First-principles data

ScAl(BO$_3$)$_2$ [#148], evaluated at temperature T = 600 K by r2SCAN meta-GGA → force from third-order IFCs as % of that from second-order IFCs at classical thermal displacements 17, four-phonon scattering as a percentage of all scattering of heat-carrying phonons 7, coherences' conductivity κ$_C$ as a percentage of total lattice thermal conductivity 7
FeScIrO$_6$ [#163], evaluated at temperature T = 300 K by r2SCAN+U → force from third-order IFCs as % of that from second-order IFCs at classical thermal displacements 15, four-phonon scattering as a percentage of all scattering of heat-carrying phonons 4, coherences' conductivity κ$_C$ as a percentage of total lattice thermal conductivity 7
Ag2MgSnS4 [P-42m], at 300 K by r2SCAN meta-GGA → force from third-order IFCs as % of that from second-order IFCs at classical thermal displacements 23, four-phonon scattering as a percentage of all scattering of heat-carrying phonons 32, coherences' conductivity κ$_C$ as a percentage of total lattice thermal conductivity 13
Ti$_2$Ni$_2$GaSb [#122], evaluated at temperature T = 300 K by r2SCAN meta-GGA → force from third-order IFCs as % of that from second-order IFCs at classical thermal displacements 14, four-phonon scattering as a percentage of all scattering of heat-carrying phonons 2, coherences' conductivity κ$_C$ as a percentage of total lattice thermal conductivity 2
Y$_2$Co(SO$_4$)$_2$(TeO$_3$)$_2$ [#2], evaluated at temperature T = 300 K by r2SCAN+U → force from third-order IFCs as % of that from second-order IFCs at classical thermal displacements 14
pyrochlore Dy$_2$Sn$_2$O$_7$, evaluated at temperature T = 300 K by r2SCAN meta-GGA → force from third-order IFCs as % of that from second-order IFCs at classical thermal displacements 14, four-phonon scattering as a percentage of all scattering of heat-carrying phonons 12, coherences' conductivity κ$_C$ as a percentage of total lattice thermal conductivity 14
Ca2CrSbO6 [P21/c], at 300 K by r2SCAN+U → force from third-order IFCs as % of that from second-order IFCs at classical thermal displacements 15, four-phonon scattering as a percentage of all scattering of heat-carrying phonons 8, coherences' conductivity κ$_C$ as a percentage of total lattice thermal conductivity 6
Cd2Ge2As3P [C2], at 300 K by r2SCAN+rVV10 → force from third-order IFCs as % of that from second-order IFCs at classical thermal displacements 18, four-phonon scattering as a percentage of all scattering of heat-carrying phonons 13, coherences' conductivity κ$_C$ as a percentage of total lattice thermal conductivity 1
GdGaGe$_2$O$_7$ [#14], evaluated at temperature T = 300 K by r2SCAN meta-GGA → force from third-order IFCs as % of that from second-order IFCs at classical thermal displacements 14, four-phonon scattering as a percentage of all scattering of heat-carrying phonons 5, coherences' conductivity κ$_C$ as a percentage of total lattice thermal conductivity 11
La4Ti3O12 [R-3], at 300 K by r2SCAN meta-GGA → force from third-order IFCs as % of that from second-order IFCs at classical thermal displacements 13, four-phonon scattering as a percentage of all scattering of heat-carrying phonons 12, coherences' conductivity κ$_C$ as a percentage of total lattice thermal conductivity 23
Ta3Ge [P42/n], at 600 K by r2SCAN meta-GGA → force from third-order IFCs as % of that from second-order IFCs at classical thermal displacements 16, four-phonon scattering as a percentage of all scattering of heat-carrying phonons 5, coherences' conductivity κ$_C$ as a percentage of total lattice thermal conductivity 8
Mn2Os(CN)6 [P-31m], at 300 K by r2SCAN meta-GGA → force from third-order IFCs as % of that from second-order IFCs at classical thermal displacements 15
Sm3MnAlS7 [P6_3, #173], at a temperature of 300 K by r2SCAN meta-GGA → force from third-order IFCs as % of that from second-order IFCs at classical thermal displacements 18, four-phonon scattering as a percentage of all scattering of heat-carrying phonons 4, coherences' conductivity κ$_C$ as a percentage of total lattice thermal conductivity 12
anti-bixbyite Mg$_3$As$_2$, evaluated at temperature T = 600 K by r2SCAN meta-GGA → force from third-order IFCs as % of that from second-order IFCs at classical thermal displacements 28
TlCuAsO$_4$ [#15], evaluated at temperature T = 600 K by r2SCAN meta-GGA → force from third-order IFCs as % of that from second-order IFCs at classical thermal displacements 25, four-phonon scattering as a percentage of all scattering of heat-carrying phonons 30, coherences' conductivity κ$_C$ as a percentage of total lattice thermal conductivity 47
RhIn3 [P42/mnm], at 300 K by r2SCAN meta-GGA → force from third-order IFCs as % of that from second-order IFCs at classical thermal displacements 19, four-phonon scattering as a percentage of all scattering of heat-carrying phonons 18, coherences' conductivity κ$_C$ as a percentage of total lattice thermal conductivity 23
Ag$_2$B$_2$Se$_3$S [#5], evaluated at temperature T = 300 K by r2SCAN meta-GGA → force from third-order IFCs as % of that from second-order IFCs at classical thermal displacements 18, four-phonon scattering as a percentage of all scattering of heat-carrying phonons 28, coherences' conductivity κ$_C$ as a percentage of total lattice thermal conductivity 22
AgGa5S8 [P-42m], at 600 K by r2SCAN meta-GGA → force from third-order IFCs as % of that from second-order IFCs at classical thermal displacements 25, four-phonon scattering as a percentage of all scattering of heat-carrying phonons 27, coherences' conductivity κ$_C$ as a percentage of total lattice thermal conductivity 12
Ba$_2$In$_2$O$_5$ [#25], evaluated at temperature T = 300 K by r2SCAN meta-GGA → force from third-order IFCs as % of that from second-order IFCs at classical thermal displacements 18, four-phonon scattering as a percentage of all scattering of heat-carrying phonons 11, coherences' conductivity κ$_C$ as a percentage of total lattice thermal conductivity 13
B11 TiCu, evaluated at temperature T = 600 K by r2SCAN meta-GGA → force from third-order IFCs as % of that from second-order IFCs at classical thermal displacements 19, four-phonon scattering as a percentage of all scattering of heat-carrying phonons 16, coherences' conductivity κ$_C$ as a percentage of total lattice thermal conductivity 4
La$_3$NiInS$_7$ [#173], evaluated at temperature T = 600 K by r2SCAN meta-GGA → force from third-order IFCs as % of that from second-order IFCs at classical thermal displacements 27, four-phonon scattering as a percentage of all scattering of heat-carrying phonons 10, coherences' conductivity κ$_C$ as a percentage of total lattice thermal conductivity 34
Ca6N2Se3 [R-3c], at 300 K by r2SCAN meta-GGA → force from third-order IFCs as % of that from second-order IFCs at classical thermal displacements 15, four-phonon scattering as a percentage of all scattering of heat-carrying phonons 9, coherences' conductivity κ$_C$ as a percentage of total lattice thermal conductivity 13
Cu$_3$ZnCr$_8$Se$_{16}$ [#160], evaluated at temperature T = 300 K by r2SCAN meta-GGA → force from third-order IFCs as % of that from second-order IFCs at classical thermal displacements 19, four-phonon scattering as a percentage of all scattering of heat-carrying phonons 6, coherences' conductivity κ$_C$ as a percentage of total lattice thermal conductivity 3
monoclinic Ta$_6$S, evaluated at temperature T = 300 K by r2SCAN meta-GGA → force from third-order IFCs as % of that from second-order IFCs at classical thermal displacements 12, four-phonon scattering as a percentage of all scattering of heat-carrying phonons 3, coherences' conductivity κ$_C$ as a percentage of total lattice thermal conductivity 2